Computed values

tetragonal InSn (space group P4/mmm) by r²SCAN => cell volume V (2 atoms) 54.11 Å³
tetragonal Sc2Ag2Cu2InSn (space group P-4m2) by PET-MAD-S 1.6 (machine-learned potential) => cell volume V (8 atoms) 142.0 Å³
trigonal Rb2AgRhCl6 (space group P-3m1) by r2SCAN+rVV10 => cell volume V (10 atoms) 266.5 Å³
rhombohedral CaZnSi7P2 (space group R3m) by HSE => cell volume V (hexagonal axes, 33 atoms) 671.2 Å³
trigonal LiCrS2 (space group P-3m1) by GGA-PBEsol (remark: not the ground state) => cell volume V (Z = 1) 60.86 Å³, volume per atom 15.21 Å³
V2CdBr6 (space group C2/m) by SevenNet-l3i5+D3(BJ) (machine-learned potential) (remark: not the ground state) => cell volume V (Z = 2) 473.7 Å³
BaAlAuGa2 (space group Imm2) by vdW-DF2 => cell volume V 259.1 Å³, number of formula units Z 2, volume per atom 25.91 Å³
orthorhombic WRuPtPd (space group Pmmm) by r²SCAN => cell volume V (4 atoms) 58.74 Å³